| Crystal | Symmetry | System | experiment | Theory | Result |
|---|---|---|---|---|---|
| VPd2Au | P4/mmm | - | - | vdW-DF3-opt1 | frequency of the lowest Γ-point optical mode (negative values denote imaginary frequencies) 74.21 cm^-1 |
| wolframite-type InVO4 | P2/c | +1% biaxial strain in the (100) plane | - | DFT-HSE06 | calculated direct band gap 2.960 eV |
| hexagonal Hf$_{4}$Al$_{3}$ | No. 191 | - | - | DFT-PBEsol | atomic volume 19 Å³/atom |
| monoclinic Y$_{3}$RhSi$_{3}$ | No. 12 | - | - | DFT-r2SCAN | single-crystal elastic constant C44 82.9 GPa; single-crystal elastic constant C55 58.7 GPa; single-crystal elastic constant C66 80.1 GPa; single-crystal elastic constant C15 -6.0 GPa; single-crystal elastic constant C25 0.4 GPa; single-crystal elastic constant C35 0.0 GPa |
| orthorhombic CuBiS$_{2}$ | No. 43 | - | CuBiS2 (Pnma): band gap 1.65 eV | MS-PBEl | calculated direct band gap 0.776 eV |
| rhombohedral Mg$_{2}$Cd$_{2}$S$_{3}$Te(11$\bar{2}$0) surface | No. 160 | film 4.2 angstroms in thickness | - | MACE-MPA-0 (machine-learned potential) | surface energy σ 0.2 J/m^2 |
| tetragonal YZrGa | No. 139 | - | - | DFT-r2SCAN | atomic volume 24 Å³/atom |
| rhombohedral Sc$_{4}$Rh$_{2}$PtIn | No. 166 | - | - | DFT-r2SCAN | Sc 3d PDOS per atom integrated over occupied states 1.8; Sc 3d-band center vs. E$_{F}$ (occupied states) -2.50 eV; Rh 4d PDOS per atom integrated over occupied states 8.4; Rh 4d-band center vs. E$_{F}$ (occupied states) -2.60 eV; Pt 5d PDOS per atom integrated over occupied states 8.9; Pt 5d-band center vs. E$_{F}$ (occupied states) -4.12 eV |